Calculated properties

At the DFT (r2SCAN) level, NaFeHfTe4 (Cm) (remark: doubtful) shows a ⟨d⟩ from the Fe site to its 6 NNs of 2.725 Å.